Calculated properties

Within r2SCAN with the gap of HSE06, with independent particles, β-tellurium trioxide is found to have a highest principal long-wave refractive index of 2.08 and an energy of the single oscillator that stands for its dispersion of 7.3 eV.